Computed values

Tl2ZnSnSe4 (space group P42/mcm) | DFT-HSE06 | computed band gap: 0.57 eV
YBiTe3 (space group R3m) | r2SCAN+rVV10 | theoretical density: 6.55 g/cm3 | energy relative to competing phases: 26 meV per atom | crystal binding energy relative to isolated atoms: 3.83 eV/atom; vs lab value: YBiTe3 (Bi2Te2S type, R-3m): density = 6.7 g/cm³ (X-ray density)
3R-MoSe2 (space group R3m), sheet, 3 layers | PET-OMat-S+D3(BJ) (machine-learned potential) | cleavage energy E_cl: 0.54 J m-2
Ga3Te2Se (space group Cm), sheet, 1 layer | MACE-MPA-0+D3(BJ) (machine-learned potential) | cleavage energy E_cl: 0.32 J m-2
NiRhAl2 (space group P4/mmm) | DFT-PBE | average volume per atom: 12.9 Å^3/atom
Ba3Mg2Au2Te2 (space group R-3m), wavelength: 450, thickness: 10 | r2SCAN+rVV10, for the best-conducting or the mean polarisation | lowest plasmon energy (best-conducting or mean polarization): 1.82 eV | photon energy at which the interband ε_2 reaches 1 for the best-conducting or the mean polarization: 0.38 eV
ScAlCO (space group R-3m) | r2SCAN+rVV10 | theoretical density: 3.59 g/cm3 | energy relative to competing phases: 15 meV per atom | crystal binding energy relative to isolated atoms: 6.58 eV/atom
rock-salt SnP (space group Fm-3m) | DFT-PBEsol | bulk resistivity at room temperature: 7.0 uOhm cm
KNb4O6 (space group P4/mmm) | DFT-r2SCAN | ΔE_f: -2.48 eV/atom
fluorite-type PtAl2, biaxially strained by +3% in the (110) plane | DFT-r2SCAN | λ: 0.472 | electronic mean free path at T = 300 K: 12.14 nm
Sc3Zr(BO3)4 (space group R32) | DFT-PBE | largest local moment: 0.23 μ_B | J_s: 0.05 T | Fermi-level spin polarization magnitude: 89 % | energy advantage of parallel spin alignment over the best alternative arrangement: 23 meV per magnetic atom
zinc-blende ZnSe (space group F-43m), uniaxial strain ∥ [001]: +1% | GW (G₀W₀@PBE) | computed band gap: 2.33 eV; vs lab value: unstrained ZnSe (F-43m): band gap = 2.6 eV (0 K)